Computed values

CsTlCuF6 [#74] by r²SCAN shifted to the HSE06 gap -> refractive index at long wavelengths 1.56, electronic permittivity 2.45, refractive index at 589 nm 1.59, birefringence at long wavelengths 0.058, birefringence at 589 nm 0.057, Abbe number 24